First-principles data

Task: estimate the r2SCAN+rVV10 result for orthorhombic GaCl (#63).
Answer: cell volume per atom 23.6 Å3/atom

Task: estimate the r2SCAN result for tetragonal VAg₂KS₄ (#121).
Answer: density 3.84 g cm⁻³ and cohesive energy 3.67 eV/atom